Simulation summary

Task: estimate the SevenNet-0 (machine-learned potential) result for MgTaPt₆ (space group #123).
Answer: unit cell volume (Z = 1) 126.5 Å³

Q: What does DFT-PBEsol give for calcium diazenide (CaN₂) (space group #139)?
A: The unit-cell volume (Z = 2) is 74.15 Å³.

Task: estimate the r2SCAN+rVV10 result for Li3LaI6 (space group C2).
Answer: unit cell volume 688.0 Å³ and number of atoms in the cell 20

Task: estimate the DFT-r2SCAN result for TiMoNbO₆ (space group #163) (remark: not the ground state).
Answer: volume of the conventional unit cell 201.8 Å³, number of atoms in the cell 18 and volume per atom 11.21 Å³

Task: estimate the DFT-PBEsol result for SrInAgSSe2 (space group Cmcm).
Answer: unit-cell volume 551.5 Å³ and number of atoms in the cell 24

Q: What does DFT-r2SCAN give for aluminum arsenate (AlAsO₄) (space group #63)?
A: The conventional cell volume (Z = 4) is 251.0 Å³.

Q: What does DFT-r2SCAN give for 3C-SiC (space group F-43m)?
A: The unit-cell volume (8 atoms) is 82.61 Å³.

Q: What does DFT (LDA) give for NiAs-type AlP (space group P63/mmc)?
A: The volume of the unit cell (4 atoms) is 62.69 Å³ and the volume per atom is 15.67 Å³.